{"formula": "stannite CCdTS", "xc": "HSE06 hybrid DFT", "unit cell volume (16 atoms) [Å³]": 344.4}
{"formula": "orthorhombic potassium monoferrite", "sg": "Pbca, no. 61", "xc": "rVV10", "cell volume V [Å³]": 992.6, "number of formula units Z": 16}
{"formula": "Fe4Ir", "sg": "I4/m", "xc": "DFT (PBEsol)", "volume of the conventional unit cell (Z = 2) [Å³]": 117.8}
{"formula": "hexagonal Cs₅KAs₂", "sg": "P-6m2, no. 187", "xc": "SevenNet-0 (machine-learned potential)", "cell volume [Å³]": 389.2, "number of formula units Z": 1, "volume per atom [Å³]": 48.64}
{"formula": "monoclinic InAlS₃", "sg": "Cm, no. 8", "xc": "PET-OMAD-S (machine-learned potential)", "unit cell volume (Z = 4) [Å³]": 413.9}
{"formula": "CaLa2MoO6", "sg": "P21/c", "xc": "r2SCAN meta-GGA", "unit cell volume [Å³]": 279.6, "number of atoms in the cell": 20}
{"formula": "trigonal HfSnS₂Te₂", "sg": "P-3m1, no. 164", "xc": "optB88-vdW", "unit cell volume [Å³]": 160.5, "number of atoms in the cell": 6}
{"formula": "trigonal KRhTe₂", "sg": "P-3m1, no. 164", "xc": "DFT (PBEsol)", "cell volume [Å³]": 110.1, "number of atoms in the cell": 4}
{"formula": "orthorhombic Ti₅In₂O₂", "sg": "Imma, no. 74", "xc": "r2SCAN meta-GGA", "unit cell volume [Å³]": 571.7, "number of atoms in the cell": 36}
{"formula": "rhombohedral Lu₄Al₃N₇", "sg": "R3m, no. 160", "xc": "DFT (PBEsol)", "volume of the unit cell (hexagonal axes, 42 atoms) [Å³]": 463.6}
{"formula": "orthorhombic barium hafnium sulfide", "sg": "Cmcm, no. 63", "xc": "DFT (PBEsol)", "unit cell volume [Å³]": 508.3, "number of formula units Z": 4}
{"formula": "monoclinic ordered PbSe₀.₈₇₅Te₀.₁₂₅", "sg": "C2/m, no. 12", "xc": "r2SCAN meta-GGA", "volume of the conventional unit cell [Å³]": 963.8, "number of atoms in the cell": 32}
{"formula": "triclinic TiV(PO₄)₂", "sg": "P1, no. 1", "xc": "r2SCAN+U", "volume of the conventional unit cell (Z = 3) [Å³]": 441.0}
{"formula": "monoclinic TiV₅N₃", "sg": "Cm, no. 8", "xc": "r2SCAN meta-GGA", "cell volume V [Å³]": 190.6, "number of formula units Z": 2}
{"formula": "YbAgGa2", "sg": "Pnma", "xc": "r2SCAN meta-GGA", "unit cell volume [Å³]": 306.6, "number of atoms in the cell": 16}
{"formula": "rhombohedral Cd₄SnTe₅", "sg": "R-3m, no. 166", "xc": "r2SCAN meta-GGA", "volume of the conventional unit cell (hexagonal axes, Z = 3) [Å³]": 863.8}
{"formula": "monoclinic Sr₂CuPdO₄", "sg": "P2₁/m, no. 11", "xc": "r2SCAN meta-GGA", "unit cell volume (Z = 2) [Å³]": 235.7}
{"formula": "orthorhombic Ba₆NiZnSn", "sg": "Immm, no. 71", "xc": "r2SCAN meta-GGA", "conventional cell volume [Å³]": 1504, "number of formula units Z": 4, "volume per atom [Å³]": 41.78}
{"formula": "HgRuBr2F4", "sg": "C2/m", "xc": "r2SCAN+rVV10", "volume of the conventional unit cell (Z = 2) [Å³]": 282.4}
{"formula": "monoclinic InGa₂AlP₄", "sg": "Pm, no. 6", "xc": "PET-OMAD-S (machine-learned potential)", "conventional cell volume [Å³]": 171.8, "number of formula units Z": 1}
{"formula": "rhombohedral PtAu", "sg": "R-3m, no. 166", "xc": "PET-OMAD-S (machine-learned potential)", "cell volume (hexagonal axes) [Å³]": 95.48, "number of formula units Z": 3}
{"formula": "orthorhombic PbGa₂O₅", "sg": "Cmcm, no. 63", "xc": "r2SCANh", "unit cell volume [Å³]": 394.2, "number of atoms in the cell": 32}
{"formula": "rock-salt vanadium mononitride", "xc": "SevenNet-l3i5 (machine-learned potential)", "cell volume V [Å³]": 70.19, "number of atoms in the cell": 8}
{"formula": "orthorhombic La₄CuAu₂Ge", "sg": "Pmm2, no. 25", "xc": "DFT (PBEsol)", "conventional cell volume [Å³]": 207.3, "number of atoms in the cell": 8}